First-principles data

## Sr2ScInSe5 in Cmc21
r2SCAN+rVV10 results
cell volume (Z = 4): 952.2 Å³

## LiHTaNbO6 in R3
SCAN results
cell volume (hexagonal axes): 291.2 Å³
number of formula units Z: 3

## CaCoLa2Sr in P4/mmm
r2SCAN results
cell volume: 181.2 Å³
number of formula units Z: 1

## β-InSe in P63/mmc
PBE+D3 results
cell volume: 238.5 Å³
number of formula units Z: 4

## Au2Ag2In3Sn5 in Fmm2
PET-MAD-S 1.6 (machine-learned potential) results
cell volume: 1196 Å³
number of formula units Z: 4

## fcc nickel
BEEF-vdW results
cell volume: 44.60 Å³
number of atoms in the cell: 4

## CuMgSr in P4/nmm
HISS results
cell volume (6 atoms): 165.7 Å³
volume per atom: 27.61 Å³

## rock-salt ZnO in Fm-3m
MACE-MPA-0 (machine-learned potential) results
cell volume: 81.43 Å³
number of formula units Z: 4

## KTlI2 in P4/mmm
PBE results
cell volume: 160.6 Å³
number of formula units Z: 1

## AuCu4U in F-43m
MACE-MPA-0 (machine-learned potential) results
remark: not the ground state
cell volume (24 atoms): 365.8 Å³

## cubic perovskite cesium calcium fluoride in Pm-3m
PET-OMat-S (machine-learned potential) results
cell volume (5 atoms): 96.19 Å³
volume per atom: 19.24 Å³

## V in Im-3m
MEAM (force field) results
cell volume (2 atoms): 27.00 Å³

## perovskite-type AgFO2Ti
r2SCAN results
cell volume: 229.8 Å³
number of atoms in the cell: 20

## ordered In0.5Ga0.5Se in Pm
PBE+D3(BJ) results
cell volume: 431.0 Å³
number of atoms in the cell: 16
volume per atom: 26.93 Å³

## AsKO6Te in P312
r2SCAN+rVV10 results
cell volume (9 atoms): 129.2 Å³

## ordered Al0.75Ga0.25As in P3m1
PBEsol results
cell volume (8 atoms): 182.4 Å³
volume per atom: 22.79 Å³

## As2Ga4PSb in P-42m
r2SCAN results
cell volume: 188.3 Å³
number of formula units Z: 1

## Ge11HfN16 in Pm
r2SCANh results
cell volume (28 atoms): 352.2 Å³

## BePb2SSe2 in P-3m1
MACE-MPA-0 (machine-learned potential) results
cell volume (6 atoms): 139.3 Å³

## B2NRh2Sr in I4/mmm
SevenNet-0 (machine-learned potential) results
cell volume: 156.3 Å³
number of atoms in the cell: 12
volume per atom: 13.02 Å³

## ordered Mg0.5Zn0.5O in R3m
PBEsol results
cell volume (hexagonal axes): 142.3 Å³
number of atoms in the cell: 12
volume per atom: 11.86 Å³

## O4WZr in I4_1/amd
PBEsol results
cell volume (Z = 4): 246.3 Å³
volume per atom: 10.26 Å³

## Cu2GeSSe2 in Cmc2_1
PET-MAD-S 1.6 (machine-learned potential) results
cell volume: 490.4 Å³
number of atoms in the cell: 24
volume per atom: 20.43 Å³

## Hg2MgMn3Te6 in C2
HSE06 results
cell volume: 809.8 Å³
number of atoms in the cell: 24

## Bi2IInS4 in C2/m
PET-MAD-S 1.6 (machine-learned potential) results
cell volume: 434.8 Å³
number of atoms in the cell: 16
volume per atom: 27.18 Å³

## B2NP in P3m1
PBE results
cell volume: 35.44 Å³
number of atoms in the cell: 4
volume per atom: 8.861 Å³

## TaVP2 in C2
PBEsol results
cell volume (24 atoms): 344.8 Å³

## Al3InSb4 in Pmm2
MACE-MPA-0 (machine-learned potential) results
cell volume: 250.3 Å³
number of formula units Z: 1

## As4Ba3In2O16 in P2_1/c
HSE06 results
cell volume (Z = 2): 760.0 Å³

## Ni2Pt7 in P-31m
BEEF-vdW results
cell volume: 135.5 Å³
number of formula units Z: 1

## Pb4SnSe2Te3 in Cm
r2SCAN results
cell volume (20 atoms): 649.2 Å³

## SiO2 (silica) in C2
BEEF-vdW results
cell volume (Z = 8): 415.9 Å³
volume per atom: 17.33 Å³